{"formula": "La3Ni2Ge3", "sg": "Cmcm", "xc": "r²SCAN", "reflectance (450 nm) [%]": 44, "reflectance (550 nm) [%]": 45, "reflectance (633 nm) [%]": 44, "reflectance (650 nm) [%]": 45}
{"formula": "monoclinic NaWO6P", "sg": "No. 14", "xc": "r²SCAN", "electrons per atom (filled shells, W 5d)": 3.1, "band centre from the valence band top (filled shells, W 5d) [eV]": -3.86, "electrons per atom (filled shells, P 3p)": 1.0, "band centre from the valence band top (filled shells, P 3p) [eV]": -5.23, "electrons per atom (filled shells, O 2p)": 4.9, "band centre from the valence band top (filled shells, O 2p) [eV]": -2.51}
{"formula": "tetragonal AgMg3Sc4", "sg": "No. 123", "xc": "r²SCAN", "log moment slope with log volume": 2.22, "hydrostatic bulk modulus [GPa]": 57.4}
{"formula": "hexagonal MoW2Se2S4", "sg": "No. 187", "xc": "HSE06", "electronic permittivity": 10.6, "refractive index": 3.25, "birefringence": 1.448, "reflectance below the gap": 0.280, "electronic polarisability [Å³ per formula unit]": 31.9}